Task: estimate the r²SCAN+rVV10 result for La3 Rb4 S8 Tl1 (R$\bar{3}$m).
Answer: electron effective mass m$_{n}$* (density of states) 0.30 m_e, 300 K effective density of conduction-band states N$_{C}$ 4.1e+18 cm⁻³, energy separation to the next conduction band 2.26 eV, m$_{h}$ 2.0 m_e, effective hole mass for density of states calculations 5.8 m_e and VB effective density of states at room temperature 3.5e+20 cm⁻³

Q: What does r²SCAN+U give for Br6 Rb1 Tl1 U1 (P$\bar{3}$1c)?
A: The electron effective mass m$_{n}$* (density of states) is 15 m_e, the 300 K effective density of conduction-band states N$_{C}$ is 1.5e+21 cm⁻³, the energy separation to the next conduction band of the same spin is 0.00 eV, the exchange splitting between the conduction band minima of the two spin channels is 0.98 eV, the m$_{h}$ is 6.4 m_e and the effective hole mass for density of states calculations is 3.8 m_e.

Task: estimate the r2SCAN meta-GGA result for Ba1 Cu2 Ge1 S3 Se1 (P1).
Answer: electron effective mass m$_{n}$* (density of states) 0.46 m_e, 300 K effective density of conduction-band states N$_{C}$ 8e+18 cm⁻³, energy separation to the next conduction band 1.71 eV, m$_{h}$ 0.70 m_e, effective hole mass for density of states calculations 0.72 m_e and VB effective density of states at room temperature 1.5e+19 cm⁻³

Q: What does r²SCAN+rVV10 give for Be1 Cs1 Se3 Tb1 (Cmcm)?
A: The electron effective mass m$_{n}$* (density of states) is 0.74 m_e, the 300 K effective density of conduction-band states N$_{C}$ is 1.6e+19 cm⁻³, the energy separation to the next conduction band is 0.30 eV, the m$_{h}$ is 0.68 m_e, the effective hole mass for density of states calculations is 1.4 m_e and the VB effective density of states at room temperature is 4e+19 cm⁻³.

Q: What does r²SCAN+U give for Fe1 Mg1 O14 P4 V1 (P1)?
A: The electron effective mass m$_{n}$* (density of states) is 29 m_e, the 300 K effective density of conduction-band states N$_{C}$ is 4e+21 cm⁻³, the energy separation to the next conduction band of the same spin is 0.00 eV, the effective hole mass for density of states calculations is 21 m_e, the VB effective density of states at room temperature is 2.5e+21 cm⁻³ and the spacing between the uppermost valence band and the next one of like spin is 0.27 eV.

Task: estimate the r2SCAN meta-GGA result for Cu1 In3 P2 S2 (P$\bar{4}$m2).
Answer: electron effective mass m$_{n}$* (density of states) 0.076 m_e, 300 K effective density of conduction-band states N$_{C}$ 5.2e+17 cm⁻³, energy separation to the next conduction band 1.31 eV, m$_{h}$ 1.2 m_e, effective hole mass for density of states calculations 2.2 m_e and VB effective density of states at room temperature 8e+19 cm⁻³

Q: What does r2SCAN meta-GGA give for BaAg2O2 (I41/amd)?
A: The electron effective mass m$_{n}$* (density of states) is 1.4 m_e, the 300 K effective density of conduction-band states N$_{C}$ is 4e+19 cm⁻³, the energy separation to the next conduction band is 0.35 eV, the m$_{h}$ is 1.6 m_e, the effective hole mass for density of states calculations is 2.6 m_e and the VB effective density of states at room temperature is 1.1e+20 cm⁻³.

Q: What does r²SCAN+rVV10 give for BaHCl3 (P21/c)?
A: The electron effective mass m$_{n}$* (density of states) is 0.51 m_e, the 300 K effective density of conduction-band states N$_{C}$ is 9.2e+18 cm⁻³, the energy separation to the next conduction band is 0.37 eV, the m$_{h}$ is 6.0 m_e, the effective hole mass for density of states calculations is 6.8 m_e and the VB effective density of states at room temperature is 4.4e+20 cm⁻³.

Q: What does r²SCAN+rVV10 give for Eu1 I2 N2 Sr3 (P3m1)?
A: The electron effective mass m$_{n}$* (density of states) is 1.5 m_e, the 300 K effective density of conduction-band states N$_{C}$ is 4.7e+19 cm⁻³, the energy separation to the next conduction band of the same spin is 0.49 eV, the exchange splitting between the conduction band minima of the two spin channels is 0.32 eV, the effective hole mass for density of states calculations is 24 m_e and the VB effective density of states at room temperature is 3e+21 cm⁻³.

Task: estimate the r²SCAN+rVV10 result for Br3 Cd1 P1 Zn2 (Pm).
Answer: electron effective mass m$_{n}$* (density of states) 0.25 m_e, 300 K effective density of conduction-band states N$_{C}$ 3.2e+18 cm⁻³, energy separation to the next conduction band 0.85 eV, m$_{h}$ 0.51 m_e, effective hole mass for density of states calculations 1.1 m_e and VB effective density of states at room temperature 3e+19 cm⁻³

Task: estimate the r2SCAN meta-GGA result for Al1 Ba2 O6 Pa1 (Fm$\bar{3}$m).
Answer: electron effective mass m$_{n}$* (density of states) 42 m_e, 300 K effective density of conduction-band states N$_{C}$ 6.9e+21 cm⁻³, energy separation to the next conduction band 0.67 eV, m$_{h}$ 4.0 m_e, effective hole mass for density of states calculations 16 m_e and VB effective density of states at room temperature 1.6e+21 cm⁻³

Task: estimate the r2SCAN meta-GGA result for SiN2 (Pa-3).
Answer: electron effective mass m$_{n}$* (density of states) 3.0 m_e, 300 K effective density of conduction-band states N$_{C}$ 1.3e+20 cm⁻³, energy separation to the next conduction band 0.61 eV, m$_{h}$ 0.74 m_e, effective hole mass for density of states calculations 4.0 m_e and VB effective density of states at room temperature 2e+20 cm⁻³

Task: estimate the r2SCAN meta-GGA result for La1 Mo1 O5 (P2$_{1}$/c).
Answer: electron effective mass m$_{n}$* (density of states) 4.6 m_e, 300 K effective density of conduction-band states N$_{C}$ 2.5e+20 cm⁻³, energy separation to the next conduction band 0.00 eV, m$_{h}$ 24 m_e, effective hole mass for density of states calculations 23 m_e and VB effective density of states at room temperature 2.7e+21 cm⁻³

Task: estimate the r2SCAN meta-GGA result for YAgGe2S6 (C2/c).
Answer: electron effective mass m$_{n}$* (density of states) 2.1 m_e, 300 K effective density of conduction-band states N$_{C}$ 7.6e+19 cm⁻³, energy separation to the next conduction band 0.03 eV, m$_{h}$ 2.2 m_e, effective hole mass for density of states calculations 3.9 m_e and VB effective density of states at room temperature 1.9e+20 cm⁻³

Q: What does r2SCAN meta-GGA give for Ag2 Ba1 O4 Si1 (I222)?
A: The electron effective mass m$_{n}$* (density of states) is 0.38 m_e, the 300 K effective density of conduction-band states N$_{C}$ is 5.8e+18 cm⁻³, the energy separation to the next conduction band is 2.59 eV, the m$_{h}$ is 1.1 m_e, the effective hole mass for density of states calculations is 1.1 m_e and the VB effective density of states at room temperature is 2.9e+19 cm⁻³.

Q: What does r²SCAN+rVV10 give for Cl8 Rb1 Tl2 U1 (P2/m)?
A: The electron effective mass m$_{n}$* (density of states) is 8.5 m_e, the 300 K effective density of conduction-band states N$_{C}$ is 6.2e+20 cm⁻³, the energy separation to the next conduction band of the same spin is 0.00 eV, the exchange splitting between the conduction band minima of the two spin channels is 0.29 eV, the m$_{h}$ is 8.1 m_e and the effective hole mass for density of states calculations is 9.7 m_e.